Calculated properties

Compound; Symmetry; Method; Calculated band-gap energy [eV]
Tl3HCl4; No. 31; HSE06; 3.93